Computed values

formula; symmetry; method; cell volume V [Å³]; number of atoms in the cell
Au4Ag4Si (gold silver silicide); I4/mmm, no. 139; r²SCAN; 308.0; 18